Simulation summary

Formula  Space group  Theory  Log moment slope with log volume  Hydrostatic bulk modulus [GPa]
Ta2VSi2  P4/mbm  r2SCAN meta-GGA  4.20  212
Heusler GdPd₂In  -  r2SCAN meta-GGA  0.02  110
Gd₂RuB₆  Pbam  r2SCAN meta-GGA  0.02  198
Ti₄CoNiAs₂  Pm  r2SCAN meta-GGA  12.0  151
NbMn3  R-3m  r2SCAN meta-GGA  1.81  81.2
ScCoNiSn  F-43m  r2SCAN meta-GGA  0.77  133
MnZr₂Se₄  C2/m  r2SCAN meta-GGA  0.71  62.9
Y₂FeCoAl₄  Amm2  r2SCAN meta-GGA  0.97  87.6
Fe3Rh2Pt3  Immm  r2SCAN meta-GGA  0.77  208
MgMnRh₂  P4/mmm  r2SCAN meta-GGA  0.55  148
CrMoSe4  P-6m2  r2SCAN+rVV10  0.42  31.5
ScCoPtGa  F4̄3m  r2SCAN meta-GGA  0.83  150
Fe7SnN2  P4/mmm  r2SCAN meta-GGA  0.60  181